With r2SCAN meta-GGA, we obtain for CoV2S4 (C2/m) a magnetisation μ0M of 0.10 T and a spin polarization of the density of states at the Fermi level of 100 %. With r2SCAN meta-GGA, we obtain for CuZnP4O12 (C2/c) a hole effective mass mh* at 3° to the [10−1] axis of 41 m_0. Calculations on Al5Ir3 (P2/m) with PET-MAD-S 1.6 (machine-learned potential) yield an E_f of -0.64 eV per atom. Calculations on CrMoF6 (R-3) with r2SCAN+U yield an abs(CQ) for Mo of 0.421 MHz, a position of the highest-frequency peak in the molybdenum NQR spectrum of 0.126 MHz, a Vzz(F) of 12.0 ×10²¹ V/m² and an EFG asymmetry parameter η at the F site of 0.29.